First-principles data

Ag1 C1 N1 O1 (P21/m) / HSE06+D3 / cell volume (8 atoms): 128.1 Å³
Ca3 Cl1 I2 P1 (P4/mmm) / WC / cell volume (7 atoms): 212.5 Å³ / volume per atom: 30.36 Å³